Simulation summary

formula  space group  theory  result
Si2O(PO4)2  R-3m  r2SCAN  conventional cell volume (hexagonal axes, Z = 3) 538.2 Å³; volume per atom 13.80 Å³
ordered Hg0.25Cd0.75S0.5Te0.5  P3m1  optB88-vdW  unit cell volume 251.5 Å³; number of atoms in the cell 8
W2Mo9MnC6  Cm  r2SCAN  cell volume V 444.6 Å³; number of formula units Z 2; volume per atom 12.35 Å³
Si2O3Br2  I4_1  r2SCAN+rVV10  cell volume (Z = 4) 562.5 Å³
NiCo3B2  Fmm2  PBEsol  unit cell volume 200.8 Å³; number of atoms in the cell 24
CaGeTe2  R-3m  r2SCAN+rVV10  volume of the unit cell (hexagonal axes) 353.4 Å³; number of atoms in the cell 12
AlGa2P3  Imm2  PET-OMat-S (machine-learned potential)  volume of the conventional unit cell (Z = 2) 250.5 Å³
Li3BiO4  Pnma  r2SCAN  volume of the conventional unit cell (Z = 4) 394.6 Å³
ordered Sr0.5Ca1.5O3  P4/nmm  r2SCAN+rVV10  unit-cell volume 263.8 Å³; number of atoms in the cell 20
Al3PSb2  P3m1  LDA  unit-cell volume 152.6 Å³; number of atoms in the cell 6
Ta3V3C  P4/mmm  r2SCAN  unit-cell volume 100.9 Å³; number of formula units Z 1
AgSbS  C2/m  r2SCAN  unit cell volume 296.1 Å³; number of formula units Z 4; volume per atom 24.68 Å³
Ti2NP  R3m  r2SCAN+SOC  unit-cell volume (hexagonal axes, 12 atoms) 145.6 Å³
Sc2Ni3  Cmce  LDA  conventional cell volume (Z = 4) 281.0 Å³
ZrPd2  I4/mmm  r2SCAN  volume of the conventional unit cell 103.0 Å³; number of formula units Z 2
BaB2O4  Aea2  r2SCAN  volume of the unit cell (28 atoms) 395.4 Å³